When Ag3Sn2 (Cmce) is calculated with r2SCAN+rVV10, the unit cell volume is 423.0 Å³ and the number of atoms in the cell is 20. We ran DFT (PBEsol) on Ca2MgPdHg (Imm2, No. 44) and found that its unit cell volume is 243.4 Å³, its number of formula units Z is 2 and its volume per atom is 24.34 Å³. When TaNb5Mo6 (Immm) is calculated with DFT (r2SCAN), the unit cell volume (24 atoms) is 400.1 Å³. We ran DFT (PBEsol) on CsAgF3 (I4/mcm, No. 140) and found that its unit cell volume (20 atoms) is 345.4 Å³ and its volume per atom is 17.27 Å³. We ran MACE-MPA-0 (machine-learned potential) on Fe2CoCuB4 (Imm2, No. 44) and found that its unit cell volume is 126.2 Å³ and its number of formula units Z is 2. We ran r2SCAN+rVV10 on Cs2WO(O2)F4 (Cmc21, No. 36) and found that its unit cell volume is 752.4 Å³ and its number of formula units Z is 4. We ran PET-OMat-S (machine-learned potential) on Sr3TiMoO7 (I4mm) and found that its unit cell volume is 330.1 Å³ and its number of formula units Z is 2. We ran PET-OMat-S (machine-learned potential) on Mg2CdZnO4 (R-3m, No. 166) and found that its unit cell volume (hexagonal axes) is 258.3 Å³, its number of atoms in the cell is 24 and its volume per atom is 10.76 Å³. We ran DFT (r2SCAN) on TaNb3C4 (Pm-3m, No. 221) and found that its unit cell volume is 89.75 Å³, its number of atoms in the cell is 8 and its volume per atom is 11.22 Å³. When zinc-blende gallium(III) antimonide (F-43m, No. 216) is calculated with DFT (r2SCAN), the unit cell volume is 230.5 Å³ and the number of formula units Z is 4. When Ca2SbH (Cmcm, No. 63) is calculated with hybrid DFT (HSE06), the unit cell volume is 386.6 Å³ and the number of formula units Z is 4. We ran r2SCAN+U on Ba8Co6Nb2O23 (P-3m1, No. 164) and found that its unit cell volume (Z = 1) is 526.9 Å³.